Calculated properties

Compound & System & Functional & Energy of hydrolysis to H2S [eV per H₂O] \\
\hline
enargite-type Cu3PS4 & anion: S & r2SCAN+rVV10 & -0.24 \\